According to r2SCAN meta-GGA, β-Li$_{3}$TaO$_{4}$ has a dν/dP of the highest-wavenumber mode of 4.3 cm-1/GPa, a mode Grüneisen parameter of the highest-frequency phonon of 0.54, a minimum mode Grüneisen parameter γ$_{min}$ (ω ≥ 50 cm-1) of 0.49 and a bulk modulus of 101 GPa.

At the r2SCAN+rVV10 level, Sn4As3 (R-3m) shows a dν/dP of the highest-wavenumber mode of 2.0 cm-1/GPa, a mode Grüneisen parameter of the highest-frequency phonon of 0.64, a minimum mode Grüneisen parameter γ$_{min}$ (ω ≥ 50 cm-1) of 0.3 and a bulk modulus of 55 GPa.

At the r2SCAN meta-GGA level, BaAl$_{4}$Sb$_{2}$O$_{12}$ (I4/m) shows a dν/dP of the highest-wavenumber mode of 6.3 cm-1/GPa, a mode Grüneisen parameter of the highest-frequency phonon of 1.24, a minimum mode Grüneisen parameter γ$_{min}$ (ω ≥ 50 cm-1) of -0.41 and a bulk modulus of 162 GPa.

At the r2SCAN meta-GGA level, Cr$_{4}$Al$_{13}$Si$_{4}$ (F$\bar{4}$3m) shows a dν/dP of the highest-wavenumber mode of 6.5 cm-1/GPa, a mode Grüneisen parameter of the highest-frequency phonon of 1.54, a minimum mode Grüneisen parameter γ$_{min}$ (ω ≥ 50 cm-1) of 0.8 and a bulk modulus of 121 GPa.

At the r2SCAN meta-GGA level, Zr3AlC (Cmcm) shows a dν/dP of the highest-wavenumber mode of 4.6 cm-1/GPa, a mode Grüneisen parameter of the highest-frequency phonon of 1.11, a minimum mode Grüneisen parameter γ$_{min}$ (ω ≥ 50 cm-1) of 0.6 and a bulk modulus of 133 GPa.

At the r2SCAN meta-GGA level, CaF2-type PtAl$_{2}$ shows a dν/dP of the highest-wavenumber mode of 4.1 cm-1/GPa, a mode Grüneisen parameter of the highest-frequency phonon of 1.96, a minimum mode Grüneisen parameter γ$_{min}$ (ω ≥ 50 cm-1) of 1.96 and a bulk modulus of 142 GPa.

At the r2SCAN+rVV10 level, Bi$_{10}$Te$_{3}$ (R$\bar{3}$m) shows a dν/dP of the highest-wavenumber mode of 1.6 cm-1/GPa, a mode Grüneisen parameter of the highest-frequency phonon of 0.40, a minimum mode Grüneisen parameter γ$_{min}$ (ω ≥ 50 cm-1) of -0.2 and a bulk modulus of 32 GPa.

At the r2SCAN meta-GGA level, Gd2Mo3O12 (C2/c) shows a dν/dP of the highest-wavenumber mode of 1.1 cm-1/GPa, a mode Grüneisen parameter of the highest-frequency phonon of 0.09 and a bulk modulus of 74 GPa.

At the r2SCAN+rVV10 level, ordered WSe$_{1.5}$S$_{0.5}$ (P$\bar{6}$m2) shows a dν/dP of the highest-wavenumber mode of 3.1 cm-1/GPa, a mode Grüneisen parameter of the highest-frequency phonon of 0.29, a minimum mode Grüneisen parameter γ$_{min}$ (ω ≥ 50 cm-1) of 0.19 and a bulk modulus of 40 GPa.

According to r2SCAN+rVV10, BaMo$_{3}$Te$_{3}$ (P6$_{3}$/m) has a dν/dP of the highest-wavenumber mode of 1.5 cm-1/GPa, a mode Grüneisen parameter of the highest-frequency phonon of 0.29, a minimum mode Grüneisen parameter γ$_{min}$ (ω ≥ 50 cm-1) of 0.29 and a bulk modulus of 52 GPa.

According to r2SCAN+rVV10, cotunnite-type BaBrCl has a dν/dP of the highest-wavenumber mode of 0.5 cm-1/GPa, a mode Grüneisen parameter of the highest-frequency phonon of 0.10, a minimum mode Grüneisen parameter γ$_{min}$ (ω ≥ 50 cm-1) of -0.5 and a bulk modulus of 22 GPa.

At the r2SCAN+U level, V$_{2}$O$_{3}$ (Iba2) shows a dν/dP of the highest-wavenumber mode of 4.0 cm-1/GPa, a mode Grüneisen parameter of the highest-frequency phonon of 1.26, a minimum mode Grüneisen parameter γ$_{min}$ (ω ≥ 50 cm-1) of -1.3 and a bulk modulus of 213 GPa. When V2O3 (α-Al2O3 type (trigonal), R-3c) is measured, the bulk modulus is 170.4 GPa (single crystal, 298 K, adiabatic, Hill average, ultrasonic pulse).

At the r2SCAN meta-GGA level, SrRh2Ge2 (I4/mmm) shows a dν/dP of the highest-wavenumber mode of 2.9 cm-1/GPa, a mode Grüneisen parameter of the highest-frequency phonon of 0.94, a minimum mode Grüneisen parameter γ$_{min}$ (ω ≥ 50 cm-1) of 0.9 and a bulk modulus of 84 GPa.